Mo3FePtN (P213); DFT-r2SCAN; density of states at the Fermi level with spin-orbit coupling: 0.57 per eV per atom
triclinic tungstia (P-1), N at the O position (N_O), site 2i at 0.22 0.03 1.01; DFT-HSE06; (+/-) level relative to the valence band maximum: 1.60 eV; (+/-) level's depth below the conduction band minimum: 1.37 eV
Tb3ReO7 (Amm2); r2SCAN and HSE06; ω_LO,max: 814 cm⁻¹
substitutional Se on Ge or Si sites at the Ge/Si0.25Ge0.75(001) interface, 1.59×10¹⁴ per cm²; DFT-HSE06 (remark: the alloy is an ordered stand-in); E(Ge site, bulk Si0.25Ge0.75) − E(main interface site): 0.07 eV; energy on the Ge site in the third Si0.25Ge0.75 atomic layer relative to the main interface site: 0.01 eV; energy at the Ge site in the second atomic layer of Si0.25Ge0.75 relative to the main interface site: 0.00 eV; ΔE vs. main interface site (Ge site, Ge interior): 0.11 eV
(001)-oriented C5H4N2O5Pb surface (P21/c), outermost layer H (out of PbH2O), subsurface H (out of PbH2O), O (out of CO2N), H (out of CHON), CON (out of CHON), C3O, CON (out of CO2N), H, PbHO (out of PbH2O), PbHO (out of PbH2O) and H; r2SCAN+rVV10; isotropic surface stress f (tensile positive): 0.3 N/m
cubic double perovskite strontium aluminum niobate, +0.8% uniaxial strain along [110]; DFT-PBEsol; lowest zone-center optical phonon frequency (negative if imaginary): -55.13 cm⁻¹; average ε_∞: 4.639; isotropically averaged refractive index n(λ → ∞): 2.154
Y6AuTe5 (C2/m); r2SCAN+rVV10; interband ε_2 at 0.5 eV: 21; interband ε_2 at 0.75 eV: 22; interband ε_2 at 1 eV: 20; interband ε_2 at 1.25 eV: 16; interband ε_2 at 1.5 eV: 12; interband ε_2 at 2 eV: 7.1
Ba2ScFeO6 (P4/mmm), spins up-up-down; DFT-PBEsol; average nearest-neighbor distance: 2.088 Å
La2Au3Zn4Sn (P-4m2); DFT-r2SCAN; interband ε_2 at 3 eV: 11; interband ε_2 at 5 eV: 7.4
Y5Pt2 (C2/c); DFT-r2SCAN; calculated band gap E_g: 0.00 eV
AuCr(SO4)2 (C2/m); r2SCAN+U; CBM effective mass: 7.30 m₀
Ba4La2Cu6O13 (Fmmm); DFT-r2SCAN; single-crystal elastic constant C44: 36.8 GPa; single-crystal elastic constant C55: 33.5 GPa; single-crystal elastic constant C66: 75.8 GPa
KHgCdGaPo4 (I-4); HSE06+D3; density: 7.73 g/cm3; energy relative to competing phases: 113 meV per atom
La6Pd2N (P21/c); DFT-r2SCAN; closest La–N contact distance: 2.54 Å; closest La–Pd contact distance: 2.94 Å
CuPt-ordered InGaP2 (R3m); r2SCAN with HSE06 band edges; p-type limit of E_F − E_V: -0.49 eV; depth of the n-type pinning level below E_C: -0.53 eV
SrInIO6 (P-31c); r2SCAN shifted to the HSE06 gap; refractive index at 589 nm (E ⊥ c): 1.83; refractive index n_c at 589 nm: 1.78
Ba2Au4Ge3Si (P-4m2); DFT-r2SCAN; reflectivity at 450 nm: 48 %; reflectivity at 550 nm: 47 %; reflectivity at 633 nm: 52 %; reflectivity at 650 nm: 54 %
YSiGe (P6/mmm), 4 + 4 superlattice; DFT-r2SCAN; near-Fermi-level density of states (DOS, window half-width ≈ 0.4 eV): 0.488 states/eV per atom
KSb5S8 (Pc); vdW-DF3-opt2; calculated E_g^dir: 1.40 eV [experimental value: optical gap = 1.82 eV (crystalline)]
(011)-oriented Sr(VO)2(AsO4)2 surface (P212121), outermost layer OAs (out of OAs2), subsurface 2 O (out of O5As) and OAs, from the bulk band edges; r2SCAN+U; E_vac − E_CBM: 5.32 eV
Hf4Rh2In5 (P2/m); DFT-r2SCAN; worst-axis ρ_0λ: 50.7 ×10⁻¹⁶ Ω m²
Nb12PdAl3 (Pmmm); DFT-r2SCAN; interband ε_2 at 3 eV: 19; interband ε_2 at 5 eV: 11
BiGaO3 (Pca21); r2SCAN+U+rVV10; calculated band gap E_g: 2.28 eV
Cu2MgI4 (I-42m); DFT-HSE06; calculated band gap E_g: 3.41 eV
Rh5Pt (Cmmm); DFT-r2SCAN; single-crystal elastic constant C44: 178 GPa; single-crystal elastic constant C55: 181 GPa; single-crystal elastic constant C66: 179 GPa
Cs2SnBr4I2 (I4/mmm); DFT-r2SCAN; elastic tensor component C33: 14.84 GPa; elastic tensor component C44: 8.01 GPa; Poisson's ratio (Hill): 0.270; speed of sound (longitudinal, polycrystalline): 2.054 km/s; isotropic aggregate V_S: 1.154 km/s; Debye temperature Θ_D from the average sound velocity: 111.7 K
Cu2BeSnTe4 (Pmn21); r2SCAN+rVV10; ΔE_f: -0.21 eV per atom
Sc2Cu7 (R-3m); DFT-r2SCAN; interband ε_2 at 3 eV: 12; interband ε_2 at 5 eV: 5.9
AgAlSe2 (110) deposited on MgGeAs2 (110); r2SCAN+rVV10 with HSE06 band edges (remark: not checked against measurements); valence band offset E_v(AgAlSe2) − E_v(MgGeAs2): -0.80 eV; conduction band offset E_c(AgAlSe2) − E_c(MgGeAs2): -0.01 eV
Hf3Bi2Te2 (C2/m); r2SCAN+rVV10; Hf-5d N(E_F) per eV per Hf atom: 1.07; Bi-6s N(E_F) per eV per Bi atom: 0.019; Bi-6p N(E_F) per eV per Bi atom: 0.26; Te-5s N(E_F) per eV per Te atom: 0.007; Te-5p N(E_F) per eV per Te atom: 0.17
NaGeO(AsO4) (C2/c); DFT-r2SCAN; highest phonon frequency ω_max: 937 cm⁻¹; mean phonon frequency: 404 cm⁻¹; θ_D (from mean phonon frequency): 774 K; largest phonon band gap: 122 cm⁻¹; vibrational zero-point energy: 75.1 meV per atom; gravimetric heat capacity at constant volume (298 K): 0.577 J/(g K)
Ca3In2Sn4 (C2/m); DFT-r2SCAN; In 5s orbital occupancy per atom: 1.2; DOS-weighted average of E − E_F over occupied In 5s states: -5.95 eV; In 5p orbital occupancy per atom: 2.2; DOS-weighted average of E − E_F over occupied In 5p states: -3.64 eV; Sn 5s orbital occupancy per atom: 1.5; DOS-weighted average of E − E_F over occupied Sn 5s states: -7.43 eV